DFT results

Gd3ONTe2 (Pnma); r2SCAN shifted to the HSE06 gap; calculated offset of the absorption onset above the band gap 0.00 eV; direct absorption onset at α = 10 μm⁻¹ 2.98 eV; 589 nm absorption coefficient due to k-conserving transitions 3.8 per μm; limiting efficiency of a 0.5-micrometre-thick solar cell based on the direct absorption spectrum 27.6 %
Ba2AsS3Br (Pnma); r2SCAN+rVV10; zz component of the As electric-field-gradient tensor in its principal axis system -20.1 ×10²¹ V/m²; quadrupole asymmetry parameter for arsenic 0.02; As quadrupolar coupling magnitude 151 MHz; frequency of the uppermost As NQR line 75.7 MHz; zz component of the Br electric-field-gradient tensor in its principal axis system -4.87 ×10²¹ V/m²; quadrupole asymmetry parameter for bromine 0.29
LiInSe2 (R-3m); r²SCAN; bulk modulus B 45 GPa
trigonal Br6 Li2 Zr1 (P-31m); r2SCAN+rVV10; ΔE<sub>f</sub> -1.67 eV/atom
YbHCl (P4/nmm); r2SCAN + SOC; spin splitting of the valence band 0.00 meV; linear-in-k valence-band spin-splitting parameter 0.00 eV Å; SOC-induced conduction-band spin splitting 0.00 meV; conduction-band spin-splitting constant α 0.00 eV Å
HfTa/HfO<sub>2</sub> stack; r2SCAN with HSE06 band edges (remark: a learned potential made the glass; doubtful); hole injection barrier 4.274 eV
Hf7Ta2N9 (Fm-3m), neutral N vacancy, N-rich; r²SCAN; E<sub>form</sub> -0.59 eV
Y5Mg4 (P63/mcm); r²SCAN; ΔE<sub>f</sub> 0.00 eV/atom
trigonal In2 Pt1 Rh3 Y2 (P3m1); r²SCAN; ħω_p 3.74 eV; root mean square (RMS) electron velocity on the Fermi surface 4.49 ×10⁵ m/s; ρ<sub>0λ</sub> product 17.2 ×10⁻¹⁶ Ω m²; ħω_p,min 3.06 eV; maximum plasma energy ħω_p 4.04 eV; ρλ product along the best axis 15.7 ×10⁻¹⁶ Ω m²
AlCo2 (Fd-3m); PBEsol; a 6.546 angstrom; volumetric mass density 6.859 g/cc; average nearest-neighbor distance 2.448 angstrom; Al–neighbour distance averaged over the 16 closest atoms 2.744 angstrom
CaRu2C2 (I4/mmm), (100) surface, 3.8 Å film; PET-OMat-S (machine-learned potential); specific surface energy 1.33 J/m²
YCu2Ge2 (I4/mmm); r2SCAN, at 300 K with vibrations; mean atomic volume at room temperature (r²SCAN, lattice vibrations included) 16.91 Å^3/atom
orthorhombic Ca2 Ga4 Pt5 (Fmmm); r²SCAN; average volume per atom 18.8 Å^3/atom
triclinic C1 N8 Zr7 (P-1); r²SCAN; volumetric mass density 5.82 g/cc; formation energy with respect to competing phases 145 meV atom⁻¹; E<sub>coh</sub> 6.98 eV/atom
triclinic Au1 F6 Pt1 (P-1); r²SCAN; Néel temperature 26 K; magnetic ordering temperature in the mean-field approximation 40 K; Θ<sub>CW</sub> 29 K; energy span of the magnon dispersion 34 meV; max. magnon speed 6.9 km/s; minimum spin-wave velocity 1.6 km/s
tetragonal Cu2 Hg1 S4 Si1 (I-42m); HSE06 + SOC; undoped Seebeck coefficient at 900 K in the density-of-states scattering model -853 uV/K
W2Cr (Cmcm); r²SCAN; mean net atomic charge of W from Bader analysis -0.15 e; mean net atomic charge of Cr from Bader analysis 0.30 e
rhombohedral As1 Li4 Pu3 S8 (R-3m); r²SCAN; E<sub>hull</sub> 56 meV atom⁻¹; E<sub>coh</sub> 4.23 eV/atom; volumetric mass density 5.49 g/cc; DFT+SOC formation energy -1.554 eV/atom
triclinic C<sub>24</sub>H<sub>16</sub>CuF<sub>6</sub>O<sub>4</sub> (P-1); r2SCAN+rVV10; Cu magnetic moment 0.66 μB
hexagonal As1 Cr1 Pd1 (P-62m); r²SCAN; mean atoms-in-molecules (AIM) basin volume for Cr 11.1 Å3; mean atoms-in-molecules (AIM) basin volume for Pd 17.6 Å3; mean atoms-in-molecules (AIM) basin volume for As 18.0 Å3
orthorhombic Cl1 Cs2 F3 H2 (Fmm2); r²SCAN; H–F nearest-neighbor distance 1.00 angstrom; H–Cl nearest-neighbor distance 1.74 angstrom; Cs–F nearest-neighbor distance 3.10 angstrom
orthorhombic Ag5 Cl2 P1 S4 (Amm2); r²SCAN; E<sub>hull</sub> 0.0 meV atom⁻¹; E<sub>coh</sub> 3.08 eV/atom; volumetric mass density 4.94 g/cc
orthorhombic Al3 O6 Y1 (Cmcm); r²SCAN; volumetric mass density 4.04 g/cc; E<sub>coh</sub> 6.60 eV/atom
hexagonal Ag2 In1 Y1 (P6<sub>3</sub>/mmc); r²SCAN; ħω_p 4.46 eV; root mean square (RMS) electron velocity on the Fermi surface 5.45 ×10⁵ m/s; ρ<sub>0λ</sub> product 14.8 ×10⁻¹⁶ Ω m²; ħω_p,min 3.79 eV; maximum plasma energy ħω_p 4.76 eV; ρλ product along the best axis 13.6 ×10⁻¹⁶ Ω m²